{"formula": "monoclinic CoIrNi5PdSi8", "sg": "Pm", "xc": "DFT (r2SCAN)", "conventional cell volume [Å³]": 200.8, "number of formula units Z": 1}